We ran r²SCAN with HSE06 band edges on the hydrogen interstitial (H_i) in Ag4HgGe2S7 (Cc, no. 9) (remark: further charges may be stable) and found that its trap level E_t − E_v (1+/1−) is 1.52 eV and its trap depth E_c − E_t (1+/1−) is 0.11 eV.
When monolayer phosphorene on Ni(111) is calculated with r²SCAN+rVV10 (remark: the sheet didn't stay whole), the work of adhesion W_adh for rigid separation is 2.99 J m-2, the interface distance d is 1.81 Å, the contact work function is 4.94 eV and the vacuum level (VL) shift due to the added sheet is -0.336 eV.
When Ca2HoMoO6 (P21/c, no. 14) is calculated with r²SCAN (remark: 4f moments left out; the magnetic order is undecided), the largest local moment is 0.52 μB, the μ_0M is 0.09 T and the energy change from FM to the most stable non-FM ordering is 0.0 meV per magnetic atom.
We ran r²SCAN on CaIr2O6 (P-31m) and found that its dω/dP of the highest-frequency phonon is 4.8 cm-1/GPa, its Grueneisen coefficient of the highest-lying vibrational mode is 0.70, its γ_min for phonon modes with ω ≥ 50 cm-1 is -0.96 and its bulk modulus is 97 GPa.
We ran r²SCAN+rVV10 on La4NiTe3 (Cmmm, no. 65) and found that its average net Bader charge per La atom is 1.45 e, its average net Bader charge per Ni atom is -1.72 e and its average net Bader charge per Te atom is -1.36 e.
We ran GGA-PBEsol on VRuCoNi (Pmmm) (on the lattice of VRuCoPt) and found that its magnetic moment per atom is 0.30 Bohr magnetons per atom.
When LaAs2 (lanthanum diarsenide) (P21/c, no. 14) is calculated with r²SCAN, the bulk modulus B_0 is 65 GPa.
We ran r²SCAN+rVV10 on Al2GeTe (I-42d, no. 122) and found that its G is 32.5 GPa, its tensile modulus is 82.1 GPa, its Poisson's ratio is 0.26, its ρ is 3.98 g/cm³, its inverse volume compressibility is 57.4 GPa and its Ranganathan–Ostoja-Starzewski anisotropy index is 0.47.
We ran r²SCAN+rVV10 with HSE06 band edges on interstitial H in CdZnTe2 (I-42d) (in the growth that favours it most) and found that its formation energy with the Fermi level at midgap is 2.11 eV.
We ran r²SCAN on CrCoIr2 (Amm2) and found that its resistivity × MFP, worst axis is 11.2 ×10⁻¹⁶ Ω m² and its charge-current spin polarization P_j is -42 %.
We ran r²SCAN on Mg3MoO6 (R-3, no. 148) (temperature: 300 K) and found that its phonon frequency below which 50% of the heat is carried is 69 cm^-1 and its phonon frequency below which 90% of the heat is carried is 259 cm^-1.
We ran HSE on C15H11Br2N3Zn (C2/c) and found that its theoretical band-gap energy is 3.62 eV.
We ran OFR2 on Y2Ni2Ga (Immm) and found that its volume per atom is 17.9 Å³ per atom.
When ZnCo2O4 (Fd-3m) is calculated with revTPSS (remark: without LO-TO splitting), the highest optical phonon frequency at Γ is 696 cm^-1. Experiment gives ZnCo2O4 (spinel, Fd-3m) a highest zone-centre phonon of 686.31 cm⁻¹ (A1g, Raman-active modes only, cation-disordered electrodeposited film).
We ran r²SCAN on SrMg2GaGe (I4mm, no. 107) and found that its ΔE_f is -0.49 eV atom⁻¹.
When the (101) surface of Ba3Ti2S7 (I4/mmm) (ending in half a plane of S over TiS, S and Ba, from the bulk band edges) is calculated with HSE, the surface ionisation energy is 5.72 eV.